Simulation summary

| Crystal | Space group | Functional | Remark | Result |
|---|---|---|---|---|
| BaLaCd2Sn2 | P-3m1, No. 164 | r2SCAN | doubtful: it relaxed to a cell whose proportions differ from the given one's by over 8% | unit-cell volume (6 atoms) 189.7 Å³ |
| hcp Ag | P63/mmc, No. 194 | EAM (force field) | - | unit-cell volume 34.20 Å³; number of atoms in the cell 2 |
| SnGe | F-43m | PET-OMat-S (machine-learned potential) | - | unit-cell volume 240.0 Å³; number of formula units Z 4; volume per atom 30.00 Å³ |
| rock-salt SrTe | - | r2SCAN | - | unit-cell volume (Z = 4) 301.6 Å³ |
| PtAuAl2 | Fm-3m, No. 225 | TM | - | unit-cell volume (16 atoms) 239.3 Å³ |
| AlSiCN | P3m1, No. 156 | HSE06 | - | unit-cell volume 41.38 Å³; number of atoms in the cell 4 |
| Ti3Zn2In | Cmmm | r2SCAN+D3(BJ) | - | unit-cell volume (12 atoms) 195.8 Å³ |
| BaAcTl2 | Amm2, No. 38 | r2SCAN | - | unit-cell volume (8 atoms) 311.0 Å³; volume per atom 38.88 Å³ |
| SnPtS4 | C2/m, No. 12 | rev-vdW-DF2 | - | unit-cell volume 253.0 Å³; number of atoms in the cell 12 |
| La6Ru3I2 | C2/m, No. 12 | r2SCAN | - | unit-cell volume (22 atoms) 764.7 Å³ |
| rock-salt ZnO | - | vdW-DF3-opt2 | - | unit-cell volume 79.10 Å³; number of atoms in the cell 8 |
| NaLuMn6O8 | R3, No. 146 | PBE+U | - | unit-cell volume (hexagonal axes, 48 atoms) 584.6 Å³ |
| Al2AsPO8 | P222, No. 16 | SevenNet-0+D3(BJ) (machine-learned potential) | - | unit-cell volume 172.6 Å³; number of formula units Z 1; volume per atom 14.38 Å³ |
| Li3Ta2NbO9 | Cmmm, No. 65 | HSE06 | - | unit-cell volume (30 atoms) 362.0 Å³ |
| Pt8ZnIn5Ga2 | Amm2, No. 38 | PET-OMAD-S (machine-learned potential) | - | unit-cell volume 525.5 Å³; number of formula units Z 2; volume per atom 16.42 Å³ |
| zinc-blende CdSe | F-43m | Stillinger-Weber (force field) | - | unit-cell volume (Z = 4) 221.4 Å³ |
| MgZn5S3Te3 | P3m1, No. 156 | vdW-DF3-opt1 | - | unit-cell volume 291.0 Å³; number of atoms in the cell 12 |
| La3AgSiSe7 | P63, No. 173 | r2SCAN+rVV10 | - | unit-cell volume (24 atoms) 617.5 Å³ |
| Lu3O4 | Fd-3m, No. 227 | r2SCAN | - | unit-cell volume 815.4 Å³; number of atoms in the cell 56 |
| PbCaZrSnO6 | F-43m, No. 216 | PBEsol | - | unit-cell volume 545.0 Å³; number of atoms in the cell 40 |
| Ge3Si | P-4m2, No. 115 | r2SCAN | - | unit-cell volume (4 atoms) 88.12 Å³ |
| CuAg2In | I4/mmm, No. 139 | r2SCAN | - | unit-cell volume (8 atoms) 135.0 Å³; volume per atom 16.88 Å³ |
| Ta4VN5 | P-6m2 | MACE-MPA-0 (machine-learned potential) | - | unit-cell volume 105.3 Å³; number of atoms in the cell 10; volume per atom 10.53 Å³ |
| K6TiV2F18 | P-3m1, No. 164 | PBE+U | - | unit-cell volume (Z = 1) 492.5 Å³; volume per atom 18.24 Å³ |
| OsSi4P4 | P1 | r2SCAN+rVV10 | - | unit-cell volume (Z = 1) 150.9 Å³ |
| Na2ZnGa3F12 | P-1 | r2SCAN | - | unit-cell volume 229.9 Å³; number of atoms in the cell 18; volume per atom 12.77 Å³ |
| Ti2NbNi | Cmmm, No. 65 | HSE06 | - | unit-cell volume (8 atoms) 122.9 Å³; volume per atom 15.37 Å³ |
| Hf8SbAs3 | Amm2, No. 38 | PBEsol | - | unit-cell volume 465.7 Å³; number of atoms in the cell 24 |
| RbSnH2 | C2 | BEEF-vdW | - | unit-cell volume (Z = 4) 504.7 Å³ |
| Zn2P2S6 | C2/m, No. 12 | r2SCAN+rVV10 | - | unit-cell volume 395.8 Å³; number of atoms in the cell 20 |
| Pd3Ni3Ge2Si | P-62m, No. 189 | SevenNet-0 (machine-learned potential) | doubtful: it relaxed to a cell whose proportions differ from the given one's by over 8% | unit-cell volume 120.9 Å³; number of formula units Z 1 |
| bcc Cr | - | PW91 | doubtful | unit-cell volume 23.09 Å³; number of atoms in the cell 2; volume per atom 11.55 Å³ |